DFT results

When CuNiF₆ (space group No. 148) is calculated with r²SCAN+U, harmonic, the phonon entropy at 298 K calculated with r²SCAN+U is 166.4 J/(mol K), the minimum phonon frequency over cell-doubling q-points calculated with r2SCAN+U (negative values indicate imaginary modes) is 88 1/cm, the upper limit over lower limit of the lowest-frequency gap in the r2SCAN+U phonon spectrum (set to 1 without a gap) is 1, the r2SCAN+U maximum zone-center phonon frequency without the nonanalytic correction is 586 1/cm, the lowest phonon frequency ω_min in r2SCAN+U (negative if imaginary, otherwise set to 0) is 0 1/cm and the softest zone-centre optic mode frequency (r²SCAN+U, negative when imaginary) is 150 1/cm.
We ran PBEsol, harmonic on KBaAu₄ (space group No. 191) and found that its top-to-bottom frequency ratio of the lowest-lying gap in the PBEsol phonon spectrum (1 when there is no gap) is 1, its zero-point vibrational energy calculated with PBEsol is 14.6 meV atom⁻¹ and its PBEsol vibrational entropy S_vib at 298 K is 314.4 J/(mol K).